Computed values

According to r2SCAN, Na₃BaYO₄ (space group Cm) has a formation energy of -2.36 eV/atom. In the lab, LaP (Fm-3m) shows a density of 5.22 g/cm³ and a cohesive energy of 1050 kJ/mol (heats of formation). At the PBE level, rock salt LaP shows a density of 5.09 g/cm³, an energy above competing phases of -305 meV/atom, a cohesive energy of 5.45 eV/atom and a states at Fermi level of 0.05 per eV per atom.